| Formula | Symmetry | Case | Method | Dopant acceptor ionization energy EA − EV [eV] | Depth of the defect's deepest level from the nearer band edge [eV] |
|---|---|---|---|---|---|
| LiCuSiS3 | C2221 | P on S's site | r2SCAN, against HSE06's band edges | 1.29 | 1.29 |
| YAuO₂ | R3̄m | Sr_Y | r2SCAN, against HSE06's band edges | 0.42 | 0.42 |